Calculated properties

Task: estimate the PBEsol+DMFT result for MnFe2 (Cmcm).
Answer: linear specific heat coefficient γ 12.933 mJ/(mol K²)

Q: What does PBEsol+DMFT give for Cu4Pt2Co (Immm, orthorhombic)?
A: The linear specific heat coefficient γ is 87.64 mJ/(mol K²).

Q: What does PBEsol+DMFT give for NbHfSe2Te2 (C2/m, monoclinic)?
A: The linear specific heat coefficient γ is 8.688 mJ/(mol K²).

Q: What does PBEsol+DMFT give for the (110) IrTiO4 surface (I4_1md, tetragonal) (film thickness 4.6 Å)?
A: The linear specific heat coefficient γ is 25.992 mJ/(mol K²).

Task: estimate the PBEsol+DMFT result for the (10-10) GaFe3Ta2 surface (P6_3/mmc, hexagonal) (film thickness 4.2 Å).
Answer: linear specific heat coefficient γ 91.14 mJ/(mol K²)

Q: What does PBEsol+DMFT give for CoGaSn (F-43m)?
A: The linear specific heat coefficient γ is 6.027 mJ/(mol K²).

Task: estimate the PBEsol+DMFT result for La2Mn2CGe2 (C2/m).
Answer: linear specific heat coefficient γ 20.342 mJ/(mol K²)

Q: What does PBEsol+DMFT give for the (110) Al2Co3Mg surface (P4/mmm, tetragonal) (film thickness 4.0 Å)?
A: The linear specific heat coefficient γ is 59.718 mJ/(mol K²).

Q: What does PBEsol+DMFT give for Al4NiY2Ge2 (I4/mmm, tetragonal)?
A: The linear specific heat coefficient γ is 8.685 mJ/(mol K²).

Task: estimate the PBEsol+DMFT result for a sheet of Hf3V2S10 (C2/m) (1 layer).
Answer: linear specific heat coefficient γ 48.63 mJ/(mol K²)

Task: estimate the PBEsol+DMFT result for T′-phase CuLa2O4 (+2% biaxial strain parallel to (001)) (remark: doubtful: the run may have ended in a false, metastable or unconverged electronic or spin state).
Answer: linear specific heat coefficient γ 4.046 mJ/(mol K²)

Q: What does PBEsol+DMFT give for PtCoSe4 (P2/m, monoclinic)?
A: The linear specific heat coefficient γ is 4.284 mJ/(mol K²).